Co1 N2 O8 Sr2 (space group C2/m) was studied in r2SCAN, where its volume of the conventional unit cell (26 atoms) equals 339.3 Å³.
B2 Eu1 O6 Ra2 (space group C2/m) was studied in r2SCAN, where its cell volume (Z = 2) equals 338.8 Å³.
Mg2Hg3Zn3Se8 (space group P3m1) was studied in r2SCAN, where its volume of the conventional unit cell equals 417.8 Å³ and its number of formula units Z equals 1.
Ra1 Te4 Th1 (space group P21) was studied in r2SCAN+rVV10, where its unit cell volume equals 418.0 Å³ and its number of formula units Z equals 2.
CsCuHfTe2S (space group Cmcm) was studied in r2SCAN+rVV10, where its cell volume (24 atoms) equals 678.7 Å³ and its volume per atom equals 28.28 Å³.
Co6 Pt1 Rh3 Ru4 (space group Pm) was studied in SevenNet-l3i5 (machine-learned potential), where its cell volume equals 181.4 Å³ and its number of formula units Z equals 1.
Within r2SCAN, F5 Hg1 Rb2 (space group C2/c) is found to have a volume of the unit cell of 654.4 Å³ and a number of atoms in the cell of 32.
orthorhombic SrSnO3 (space group Pnma) was studied in PBE+D3, where its unit cell volume (Z = 4) equals 271.5 Å³.
Within PET-OMAD-S (machine-learned potential), La2 Pd1 Zn1 (space group Amm2) (remark: doubtful: it relaxed to a cell whose proportions differ from the given one's by over 8%) is found to have a unit-cell volume of 200.6 Å³ and a number of formula units Z of 2.
Within PBE, ZrTi (space group P-3m1) is found to have a unit cell volume (4 atoms) of 81.76 Å³ and a volume per atom of 20.44 Å³.
Al1 Mn1 Mo1 (space group P4/nmm) was studied in HSE12, where its unit cell volume (Z = 2) equals 80.25 Å³.
Ag2CuSn (space group P3m1) was studied in LDA, where its cell volume V (Z = 1) equals 67.88 Å³.
Within r2SCAN, Hf2 Zn1 (space group I4/mmm) is found to have a cell volume (6 atoms) of 117.2 Å³.
Cd2 Cs2 Li2 Se1 Te3 (space group C2) was studied in r2SCAN, where its volume of the unit cell equals 662.9 Å³ and its number of atoms in the cell equals 20.
ordered Zr0.5Hf0.5Ga3 (space group P4/mmm) was studied in HSE06, where its volume of the conventional unit cell (8 atoms) equals 136.8 Å³.
Ba1 Cu2 Ga2 (space group P4/nmm) was studied in r2SCAN, where its unit cell volume equals 212.3 Å³ and its number of formula units Z equals 2.